DFT results

Y4N2S3 (space group C2/c, monoclinic) by r2SCAN shifted to the HSE06 gap => theoretical absorption onset relative to the band gap 0.39 eV, direct absorption onset at α = 10 μm⁻¹ 3.60 eV, α_dir(589 nm) 0.00 per μm, maximum theoretical PV efficiency for a 0.5-micrometer-thick absorber (direct absorption only) 5.6 %
Ga2CuTlBr8 (space group P-3, trigonal) by HSE06 => theoretical direct gap Eg^dir 3.19 eV, theoretical SOC-corrected band gap 3.15 eV, theoretical direct band gap with SOC 3.15 eV
La5Fe2 (space group C2/c) by r²SCAN => elastic constant C46 -0.8 GPa
Ga2PbI2Br2 (space group C2/m, monoclinic) by HSE06 => theoretical direct gap Eg^dir 2.88 eV, theoretical SOC-corrected band gap 2.44 eV, theoretical direct band gap with SOC 2.50 eV
Mg5RhAu2In2 (space group P4/mbm) by r²SCAN => real part ε1 of the complex permittivity for 633 nm light -18, optical dielectric constant (imaginary part, 633 nm) 18
In2Cu2SeS3 (space group C2, monoclinic) by HSE06 with independent particles, at long wavelengths => static birefringence Δn (HSE06, IPA) 0.035, zero-frequency refractive index n(0) from HSE06 bands in the IPA 2.54
VCu2KCl8 (space group P-1, triclinic) by r2SCAN+rVV10 => EFG tensor eigenvalue Vzz for K -1.45 ×10²¹ V/m², K quadrupolar asymmetry parameter ηQ 0.33, unsigned quadrupole coupling constant (QCC) of K 2.12 MHz, highest nuclear quadrupole resonance frequency of potassium 1.08 MHz, EFG tensor eigenvalue Vzz for Cu -7.61 ×10²¹ V/m², Cu quadrupolar asymmetry parameter ηQ 0.27
Cs2Li4AsSb (space group Pmm2) by PBEsol => average volume per atom 28.4 Å³ per atom
CaRbH2F (space group P4/mmm, tetragonal), +1.6% [100] uniaxial strain by LDA => theoretical lowest direct bandgap 2.689 eV
Bi2Pd9La (space group P4/mmm, tetragonal) by r²SCAN => average volume per atom 17.7 Å³ per atom
amorphous W58Al21Zr21 by r²SCAN (remark: a learned potential made the glass) => density 12.406 g/cm³, average coordination number 12.463, mean bond length ⟨d⟩ 2.926 Å, formation energy E_f 0.149 eV per atom
C24H34N2O2Si2 (space group P-1, triclinic) by HSE06 => theoretical direct gap Eg^dir 5.07 eV, theoretical SOC-corrected band gap 5.07 eV
HfZnMgO4 (space group Imma, orthorhombic), 300 K by r²SCAN => ω at 50% κph accumulation 57 cm-1, ω at 90% κph accumulation 149 cm-1
ZrSc3H4S2 (space group P3m1, trigonal) by PBEsol => enthalpy of formation -1.22 eV per atom
In3Rh2Hf3 (space group P-62m, hexagonal) by r²SCAN => average volume per atom 19.6 Å³ per atom
CaSr2Ge2N2 (space group P21/m, monoclinic) by r²SCAN => density 4.32 g/cm³, signed distance to the hull of all other phases (positive above) 22 meV atom⁻¹, E_coh 4.12 eV per atom, N(EF) 0.14 per eV per atom
a-As0.36S0.36Ge0.28 by r2SCAN+rVV10 (remark: a learned potential made the glass; this method failed its lab check; its conductivities tend to be low) => Allen-Feldman thermal conductivity at 100 K 0.173 W m⁻¹ K⁻¹, Allen-Feldman thermal conductivity at 150 K 0.188 W m⁻¹ K⁻¹, Allen-Feldman thermal conductivity at 200 K 0.196 W m⁻¹ K⁻¹, Allen-Feldman thermal conductivity at 250 K 0.199 W m⁻¹ K⁻¹, Allen-Feldman thermal conductivity at 400 K 0.204 W m⁻¹ K⁻¹, Allen-Feldman thermal conductivity at 500 K 0.205 W m⁻¹ K⁻¹
C14H6CrO6S (space group P-1, triclinic) by r2SCAN+rVV10 => average volume per atom 11.9 Å³ per atom
Fe8Mn3Si5 (space group Pm-3m, cubic) by r²SCAN => compression modulus 236 GPa
CuP10 (space group P-1, triclinic) by r2SCAN+rVV10 shifted to the HSE06 gap => theoretical absorption onset relative to the band gap 0.34 eV, direct absorption onset at α = 10 μm⁻¹ 2.52 eV, α_dir(589 nm) 1.6 per μm, maximum theoretical PV efficiency for a 0.5-micrometer-thick absorber (direct absorption only) 20.3 %
Zr3PbO7 (space group P21/m, monoclinic) by r²SCAN (remark: has imaginary modes) => largest imaginary phonon frequency -39 cm-1, maximum phonon frequency 887 cm-1, zone-center wavenumber νLO of the highest longitudinal mode 867 cm-1
Dy2OS2 (space group Pnma, orthorhombic), Dy vacancy, 4c site (0.16, 0.25, 0.76) by r2SCAN with HSE06 band edges (remark: further charges may be stable; 4f levels left out) => (+1/+3) charge transition level above the VBM 0.48 eV, (+1/+3) charge transition level below the CBM 2.65 eV, (-3/+1) charge transition level above the VBM 1.17 eV, (-3/+1) charge transition level below the CBM 1.96 eV
TaYbEu2O6 (space group C2/m, monoclinic) by r²SCAN => Eu 5d orbital occupancy per atom 0.9, europium 5d band centre (filled states only, Fermi level at zero) -5.31 eV, Eu 4f orbital occupancy per atom 6.8, europium 4f band centre (filled states only, Fermi level at zero) -0.29 eV, Yb 5d orbital occupancy per atom 1.1, ytterbium 5d band centre (filled states only, Fermi level at zero) -5.51 eV
InSb(110) [F-43m] covered by CeO2(110) [Fm-3m] by r2SCAN+rVV10 with HSE06 band edges => ΔEv (CeO2 relative to InSb) -2.97 eV, ΔEc (CeO2 relative to InSb) 0.42 eV